First-principles data

Crystal & Symmetry & Functional & Result \\
\hline
Al2LiPd & Fm-3m, no. 225 & r²SCAN & unit cell volume 222.9 Å³; number of formula units Z 4 \\
SeTeZn2 & R3m, no. 160 & PET-OMAD-S (machine-learned potential) & unit cell volume (hexagonal axes) 302.0 Å³; number of formula units Z 3 \\
BaLiSe3Y & P21/m, no. 11 & mBEEF & unit cell volume 338.5 Å³; number of formula units Z 2 \\
Al4HfZr3 & Cm, no. 8 & PET-OMAD-S (machine-learned potential) & unit cell volume 304.4 Å³; number of formula units Z 2 \\
As3BiLa4Mg4O2 & Amm2, no. 38 & PBEsol & unit cell volume 587.1 Å³; number of formula units Z 2 \\
Ca5Si3 & I4/mcm, no. 140 & r²SCAN & unit cell volume 862.4 Å³; number of formula units Z 4; volume per atom 26.95 Å³ \\
HgIn2Se4 & I-4 & HSE06 & unit cell volume (14 atoms) 413.8 Å³ \\
Ag2WSe4 & I-42m & r2SCAN+rVV10 & unit cell volume (Z = 2) 372.5 Å³ \\
BiCu3Te4 & P-43m, no. 215 & LDA & unit cell volume (8 atoms) 217.6 Å³; volume per atom 27.20 Å³ \\
Ho4In3 & I4/mmm, no. 139 & r2SCAN+rVV10 & unit cell volume (14 atoms) 368.2 Å³ \\
LuRu2Si2 & I4/mmm, no. 139 & r²SCAN & unit cell volume (10 atoms) 161.2 Å³ \\
Ba2Pd2As & C2/m & r2SCAN+rVV10 & unit cell volume (Z = 4) 565.4 Å³ \\
Mg3N2Sb2Sr3 & Fmmm, no. 69 & PET-OMat-S+D3(BJ) (machine-learned potential) & unit cell volume (Z = 4) 866.9 Å³ \\
Br4Cl2InRbSn & C2, no. 5 & r²SCAN & unit cell volume 670.5 Å³; number of atoms in the cell 18 \\
CGe2Pb2Sn3 & R3m, no. 160 & r²SCAN & unit cell volume (hexagonal axes, 24 atoms) 696.2 Å³ \\
hexagonal silver(I) oxide & - & r2SCAN+D4 & unit cell volume 42.03 Å³; number of formula units Z 1 \\
BaC2CdO6 & R-3, no. 148 & r²SCAN & unit cell volume (hexagonal axes) 416.7 Å³; number of formula units Z 3 \\
CaMgZn2Se4 & Imm2 & PBEsol & unit cell volume (Z = 4) 870.8 Å³ \\
GaGe3ScTe6 & R3m, no. 160 & r2SCAN+rVV10 & unit cell volume (hexagonal axes, Z = 3) 919.5 Å³; volume per atom 27.86 Å³ \\
MoSTe & Pnma, no. 62 & r2SCAN+D4 & unit cell volume (Z = 4) 261.6 Å³ \\
ordered Mg0.75Hg0.25Se & R-3m, no. 166 & MACE-MPA-0 (machine-learned potential) & unit cell volume (hexagonal axes, 24 atoms) 527.2 Å³ \\
AuCu3-type MgPd3 & - & r²SCAN & unit cell volume 60.76 Å³; number of atoms in the cell 4; volume per atom 15.19 Å³ \\
F6HfMn & R-3, no. 148 & r²SCAN & unit cell volume (hexagonal axes, Z = 3) 384.7 Å³ \\
defect chalcopyrite HgIn2Te4 & I-4 & revTPSS & unit cell volume (Z = 2) 498.0 Å³ \\
BrINbO & C2, no. 5 & PBE+D3(BJ) & unit cell volume (Z = 4) 401.2 Å³ \\
rock-salt GeS & Fm-3m & PBEsol & unit cell volume 151.9 Å³; number of atoms in the cell 8 \\
GePt2SrZn & I-4m2, no. 119 & r²SCAN & unit cell volume (Z = 2) 199.7 Å³; volume per atom 19.97 Å³ \\
ClFeMoO4 & P4/nmm, no. 129 & r2SCAN+rVV10 & unit cell volume 226.1 Å³; number of atoms in the cell 14; volume per atom 16.15 Å³ \\
Ge5Se2Te3 & R-3m & PBEsol & unit cell volume (hexagonal axes) 719.1 Å³; number of formula units Z 3; volume per atom 23.97 Å³ \\
niobium & Fddd, no. 70 & OFR2 & unit cell volume 144.0 Å³; number of atoms in the cell 8 \\
AlN2Y & P4/mmm, no. 123 & PBE & unit cell volume 48.98 Å³; number of formula units Z 1 \\
B3NP2 & Cmcm, no. 63 & rVV10 & unit cell volume (Z = 4) 333.5 Å³; volume per atom 13.90 Å³ \\